DFT results

Formula  Symmetry  System  Theory  Remark  Result  lab value
AgTcCl₄  No. 2  -  r2SCAN+rVV10  -  hole mass (at 23° from c) 4.4 m_e; hole mass (at 19° from [11−1]) 5.7 m_e; hole mass (at 24° from b) 13 m_e  -
La₂AgF₈  No. 12  -  optB88-vdW  -  energy of formation -3.51 eV per atom  -
SrCdBiF  No. 129  +2% [110] uniaxial strain  PBEsol+D3  -  theoretical band gap 0.21 eV  -
CaMg7  Fm-3m  -  r²SCAN  -  field gradient Vzz (Ca) 0.00 ×10²¹ V/m²  -
Ni₆PtO₈  No. 225  -  r2SCAN+U  -  largest atomic moment 1.67 μB; magnetisation 0.00 T; lead of parallel spins over the best other order -97 meV per magnetic atom  -
Sr4AgSn8  Pmm2  -  r²SCAN  -  mean Bader basin volume (Sr) 21.2 Å³; mean Bader basin volume (Ag) 25.0 Å³; mean Bader basin volume (Sn) 37.4 Å³  -
NaLiAs₂S₄  No. 1  -  r²SCAN  -  hole mass (at 8° from the normal to the ac plane) 0.89 m_e; hole mass (at 24° from [10−1]) 1.0 m_e; hole mass (at 5° from a) 2.6 m_e  -
Rb3Sr2UTe6  C2/m  -  HSE06  -  theoretical band gap 1.52 eV  -
C14H12N2O  P-1  -  r2SCAN+rVV10  -  mean electron mass 5.50 electron masses  -
Rb₄AuI₂Cl  No. 10  -  r²SCAN  doubtful  mean electron mass 0.92 electron masses  -
GaAlSb₂  No. 160  Sb_Al defect  r2SCAN+rVV10 with HSE06 band edges  -  transition level above valence band (+2/+1) 0.46 eV; transition level below conduction band (+2/+1) 0.59 eV; transition level above valence band (+1/0) 0.86 eV; transition level below conduction band (+1/0) 0.18 eV  -
Sc7Sn3N2  Cmmm  119Sn Mössbauer spectrum  r²SCAN  -  mean isomer shift against CaSnO3 or SnO2 1.70 mm/s  -
Co₅Ga₄Bi₂  No. 12  -  r²SCAN  -  net moment 0.00 μB per atom  -
Ca₆IrAu₂  No. 14  -  r²SCAN  -  nearest neighbours (Ca–Ir) 2.72 Å; nearest neighbours (Ca–Au) 3.00 Å  -
P6₃/mmc BaAgSb(0001)/R3̄ ZnPtF₆(011̄2)  -  -  r2SCAN+rVV10  -  work of separation 1.65 J/m²; shortest distance across 2.39 Å; interface dipole -6.11 eV  -
thortveitite-type Sc₂Ge₂O₇  -  V_O defect, Wyckoff site 2c, atomic coordinates 0, 0, 0.5  DD-RSH-CAM  The perfect crystal gains by a distortion that a defect or a carrier set off in another calculation, so it is probably unstable at 0 K, and these numbers are for the undistorted form  transition level above valence band (+2/0) 4.53 eV; transition level below conduction band (+2/0) 3.51 eV  -
Sn6Ge5C  P3m1  -  MS0  doubtful: it includes the strain energy of another functional's geometry  energy of formation 0.36 eV per atom  -
NbCo₂Cu  No. 123  keeping the NbRh₂Cu lattice  r²SCAN  -  lowest optical phonon at the zone centre (negative if imaginary) 111.4 cm⁻¹  -
InPO₄·H₂O  No. 2  n-type carriers  HSE06+SOC  -  Seebeck coefficient at 300 K (doping 1e+18 per cm³) -394 μV/K; Seebeck coefficient at 300 K (doping 1e+19 per cm³) -204 μV/K; Seebeck coefficient at 300 K (doping 1e+20 per cm³) -64 μV/K  -
AgNiCo₂F₈  No. 65  -  r2SCAN+U  -  distance to the next valence band of its spin 0.09 eV  -
Mg₂Cd₂TeSe₃  No. 5  N_Te defect  r2SCAN+rVV10 with HSE06 band edges  further charges may be stable  transition level above valence band (0/-1) 0.38 eV; transition level below conduction band (0/-1) 2.01 eV  -
RbTbS₂  No. 166  n-type carriers  HSE06  -  highest power factor over relaxation time (300 K) 12 ×10¹⁰ W/(m K² s); highest power factor over relaxation time (600 K) 33 ×10¹⁰ W/(m K² s); highest power factor over relaxation time (900 K) 58 ×10¹⁰ W/(m K² s)  -
SiO2  P212121  -  r²SCAN  -  mean electron mass 0.54 electron masses  SiO2 (amorphous): electron mass 0.5 m_e (film, tunnelling effective mass, thermally grown thin oxide, Fowler-Nordheim tunnelling)
NbMoS₂Se₂  No. 160  at 3 gigapascals  LDA  -  density of states within about 0.2 eV of the Fermi level 0.483 states/eV per atom  -